DFT results

[hybrid DFT (HSE06)] ordered LiMg₀.₅Cd₀.₅Bi (P4̄m2): cell volume (6 atoms) = 157.5 Å³, volume per atom = 26.24 Å³
[DFT (LDA)] Ni₃Ca₂P₄ (P4̄m2): cell volume V (9 atoms) = 131.7 Å³, volume per atom = 14.64 Å³
[DFT (r2SCAN)] Rh₇Sb (Fm3̄m): conventional cell volume = 460.8 Å³, number of atoms in the cell = 32, volume per atom = 14.40 Å³
[DFT (r2SCAN)] ZnCaNaSiC₆ (P3m1): unit cell volume (Z = 1) = 137.8 Å³, volume per atom = 13.78 Å³
[DFT (PBEsol)] GaLuO3 (P2/m): unit cell volume = 188.4 Å³, number of formula units Z = 2
[DFT (LDA)] Ga₄NSb₃ (P4̄m2): unit-cell volume (Z = 1) = 183.8 Å³, volume per atom = 22.98 Å³
[optB88-vdW] NbTi₃CN₃ (P4mm): unit cell volume (Z = 1) = 81.06 Å³
[DFT (LDA)] Nb₄CP₃ (P3m1): unit cell volume = 228.4 Å³, number of formula units Z = 2
[r2SCANh] SnZnCu₂Te₂Se₂ (C2): cell volume (16 atoms) = 411.2 Å³, volume per atom = 25.70 Å³
[DFT (PBEsol)] GaSc₅N₆ (C2/m): unit cell volume (24 atoms) = 261.3 Å³, volume per atom = 10.89 Å³
[DFT (PBEsol)] HCdOCl (P6₃mc): unit-cell volume = 118.0 Å³, number of atoms in the cell = 8
[r2SCAN+rVV10] Ti3Ir2NiZn3 (P-62m): cell volume V = 128.9 Å³, number of atoms in the cell = 9, volume per atom = 14.32 Å³